Be(BF₄)F (space group P6̄2c); r²SCAN; formation energy -3.19 eV/atom